Calculated properties

| Crystal | Space group | Method | Result |
|---|---|---|---|
| copper diphosphide | Pna21, no. 33 | r2SCAN meta-GGA | mean Bader basin volume (Cu) 14.4 Å³; mean Bader basin volume (P) 19.4 Å³ |
| Sc2AgAl intermetallic | P4/mmm, no. 123 | r2SCAN meta-GGA | mean Bader basin volume (Sc) 12.4 Å³; mean Bader basin volume (Ag) 26.6 Å³; mean Bader basin volume (Al) 27.4 Å³ |
| Rb2Al2P2S9 | Pmn21, no. 31 | r²SCAN+rVV10 | mean Bader basin volume (Rb) 28.8 Å³; mean Bader basin volume (Al) 5.1 Å³; mean Bader basin volume (P) 10.3 Å³; mean Bader basin volume (S) 33.6 Å³ |
| Sr2Pd3AlSn4 intermetallic | P-4m2, no. 115 | r2SCAN meta-GGA | mean Bader basin volume (Sr) 19.6 Å³; mean Bader basin volume (Pd) 24.6 Å³; mean Bader basin volume (Al) 14.0 Å³; mean Bader basin volume (Sn) 26.9 Å³ |
| yttrium iron aluminum germanide (Y3FeAl3Ge2) | P-62m, no. 189 | r2SCAN meta-GGA | mean Bader basin volume (Y) 15.7 Å³; mean Bader basin volume (Fe) 24.1 Å³; mean Bader basin volume (Al) 14.8 Å³; mean Bader basin volume (Ge) 29.9 Å³ |
| Pb4O2SBr2 | C2/m, no. 12 | r²SCAN+rVV10 | mean Bader basin volume (Pb) 25.0 Å³; mean Bader basin volume (O) 14.2 Å³; mean Bader basin volume (S) 27.5 Å³; mean Bader basin volume (Br) 35.5 Å³ |
| HfGaSn intermetallic | Cmcm, no. 63 | r2SCAN meta-GGA | mean Bader basin volume (Hf) 16.2 Å³; mean Bader basin volume (Ga) 20.4 Å³; mean Bader basin volume (Sn) 23.7 Å³ |
| Ca5Rh intermetallic | Pnma, no. 62 | r2SCAN meta-GGA | mean Bader basin volume (Ca) 28.1 Å³; mean Bader basin volume (Rh) 65.7 Å³ |
| Mn2Au8Al intermetallic | C2/m, no. 12 | r2SCAN meta-GGA | mean Bader basin volume (Mn) 11.2 Å³; mean Bader basin volume (Au) 19.4 Å³; mean Bader basin volume (Al) 7.9 Å³ |
| Ca3Mg11 | Immm | r2SCAN meta-GGA | mean Bader basin volume (Ca) 18.1 Å³; mean Bader basin volume (Mg) 29.8 Å³ |
| CsTlCO3 | C2/m, no. 12 | r2SCAN meta-GGA | mean Bader basin volume (Cs) 37.5 Å³; mean Bader basin volume (Tl) 35.6 Å³; mean Bader basin volume (C) 3.7 Å³; mean Bader basin volume (O) 16.5 Å³ |
| CsEr6CI12 | R-3 | r²SCAN+rVV10 | mean Bader basin volume (Cs) 41.2 Å³; mean Bader basin volume (Er) 16.8 Å³; mean Bader basin volume (C) 21.2 Å³; mean Bader basin volume (I) 45.4 Å³ |
| thallium manganese titanium telluride (Tl2Mn2TiTe6) | C2/m, no. 12 | r²SCAN+rVV10 | mean Bader basin volume (Tl) 30.6 Å³; mean Bader basin volume (Mn) 13.1 Å³; mean Bader basin volume (Ti) 11.2 Å³; mean Bader basin volume (Te) 38.2 Å³ |
| potassium uranium niobium oxide (KUNbO6) | Pnma, no. 62 | r2SCAN meta-GGA | mean Bader basin volume (K) 19.0 Å³; mean Bader basin volume (U) 14.3 Å³; mean Bader basin volume (Nb) 9.0 Å³; mean Bader basin volume (O) 14.8 Å³ |
| Mg4HfPd15 intermetallic | P4/mmm, no. 123 | r2SCAN meta-GGA | mean Bader basin volume (Mg) 5.4 Å³; mean Bader basin volume (Hf) 12.2 Å³; mean Bader basin volume (Pd) 18.2 Å³ |
| ZrNb2Mn9 intermetallic | R-3m, no. 166 | r2SCAN meta-GGA | mean Bader basin volume (Zr) 15.5 Å³; mean Bader basin volume (Nb) 16.8 Å³; mean Bader basin volume (Mn) 14.5 Å³ |
| YTa2Ga4 intermetallic | I4/mmm, no. 139 | r2SCAN meta-GGA | mean Bader basin volume (Y) 15.4 Å³; mean Bader basin volume (Ta) 17.5 Å³; mean Bader basin volume (Ga) 18.5 Å³ |
| MgTeO4 | Cmmm, no. 65 | r2SCAN meta-GGA | mean Bader basin volume (Mg) 4.6 Å³; mean Bader basin volume (Te) 8.8 Å³; mean Bader basin volume (O) 13.3 Å³ |
| Al4Si2O8(OH)F3 | Pc, no. 7 | r2SCAN meta-GGA | mean Bader basin volume (Al) 3.1 Å³; mean Bader basin volume (H) 1.8 Å³; mean Bader basin volume (Si) 2.8 Å³; mean Bader basin volume (O) 13.1 Å³; mean Bader basin volume (F) 11.7 Å³ |
| Sn8Bi intermetallic | I4/mmm, no. 139 | r2SCAN meta-GGA | mean Bader basin volume (Sn) 27.4 Å³; mean Bader basin volume (Bi) 30.0 Å³ |
| AgZn8Ga2 intermetallic | C2/m, no. 12 | r2SCAN meta-GGA | mean Bader basin volume (Ag) 18.9 Å³; mean Bader basin volume (Zn) 15.3 Å³; mean Bader basin volume (Ga) 18.0 Å³ |
| tin vanadium sulfide (SnVS3) | Pnma, no. 62 | r²SCAN+rVV10 | mean Bader basin volume (Sn) 20.5 Å³; mean Bader basin volume (V) 9.3 Å³; mean Bader basin volume (S) 23.6 Å³ |
| KNaNp2Br8 | P-1 | r²SCAN+U | mean Bader basin volume (K) 21.9 Å³; mean Bader basin volume (Na) 10.3 Å³; mean Bader basin volume (Np) 22.6 Å³; mean Bader basin volume (Br) 44.4 Å³ |
| V5Ir4Pt | P4/mmm | r2SCAN meta-GGA | mean Bader basin volume (V) 9.3 Å³; mean Bader basin volume (Ir) 18.1 Å³; mean Bader basin volume (Pt) 18.8 Å³ |